HSE06 gives HfTiV4 [F-43m] a unit-cell volume (24 atoms) of 367.3 Å³ and a volume per atom of 15.31 Å³.
LDA gives tungsten digermanide [P6_222] a unit cell volume of 131.7 Å³, a number of formula units Z of 3 and a volume per atom of 14.63 Å³.